| Compound | Symmetry | Theory | Bulk elastic modulus [GPa] |
|---|---|---|---|
| Ce2Si7 | Cmmm | r²SCAN | 99 |
| Ca5LaTe6 | C2/m | r2SCAN+rVV10 | 44 |
| AlInPSb | Cm | GGA-PBEsol | 60 |
| Ba4RhAuZn2 | P-6m2 | r2SCAN+rVV10 | 20 |
| zinc hexafluorostannate (ZnSnF6) | R-3 | r²SCAN | 26 |
| TmMn6Ga2Sn4 | P6/mmm | r²SCAN | 68 |
| Sc3CoGa5 | P-62m | r²SCAN | 104 |
| Pt3Ag5 | R-3m | r²SCAN | 159 |
| Ho4NiRh3 | Pmmm | r²SCAN | 115 |
| RhZn7 | Fm-3m | r²SCAN | 124 |
| Sr7Sb2O12 | R32 | r²SCAN | 93 |
| LaAuAl5 | P4/mmm | r²SCAN | 80 |
| Y4HfZn5 | P4/mmm | r²SCAN | 74 |
| Ba4CaMg | P4/mmm | r²SCAN | 11 |
| ZnC4H2O4·2H2O | Cc | r2SCAN+rVV10 | 31 |
| LiGaSi2O6 | P21/c | r²SCAN | 106 |